Computed values

r²SCAN gives AgMoO6As (P212121, no. 19) a field gradient Vzz (Ag) of -5.93 ×10²¹ V/m², a field gradient's asymmetry (Ag) of 0.40, a field gradient Vzz (Mo) of -7.48 ×10²¹ V/m², a field gradient's asymmetry (Mo) of 0.70, a quadrupole coupling size (Mo) of 3.98 MHz and a highest NQR line (Mo) of 1.11 MHz.

r²SCAN with HSE06 band edges predicts that La vacancy in hexagonal La2O3 (P-3m1) (remark: further charges may be stable) has a transition level below conduction band (-1/-3) of 3.93 eV.

r²SCAN predicts that Mg2RhGe2 (C2/m) has a states at the Fermi level per eV per atom of its element (Rh 4d) of 0.33, a states at the Fermi level per eV per atom of its element (Ge 4s) of 0.027 and a states at the Fermi level per eV per atom of its element (Ge 4p) of 0.35.

r²SCAN predicts that Yb2Ba3O5Cl2 (I4/mmm, no. 139) has an electron effective mass of 34.00 electron masses.

r²SCAN predicts that ordered In0.25Al0.75P (P3m1, no. 156) (strained +6.75% in shear between [0001] and [1-100]) has a theoretical smallest direct gap of 2.111 eV.

r²SCAN gives ordered ZnSnAs0.5P1.5 (C2, no. 5) (remark: signs depend on the cell's orientation) a Pockels coefficient (r63) of 1.70 pm/V and a Pockels coefficient (r22) of -0.13 pm/V.

r²SCAN gives YLaO3 (C2, no. 5) an electron density of states mass of 0.66 m_e, an effective density of conduction states at 300 K of 1.3e+19 per cm³, a distance to the next conduction band of 0.64 eV, a hole mass of 4.1 m_e, a hole density of states mass of 3.6 m_e and an effective density of valence states at 300 K of 1.7e+20 per cm³.

r²SCAN shifted to the HSE06 gap predicts that ordered AgTe0.5Se0.5S (Cc, no. 9) has a theoretical onset above band gap of 0.22 eV, an onset of direct absorption at 10 per μm of 2.38 eV, a direct absorption at 589 nm of 1.3 per μm and an efficiency of an ideal solar cell 0.5 μm thick by direct absorption of 21.0 %.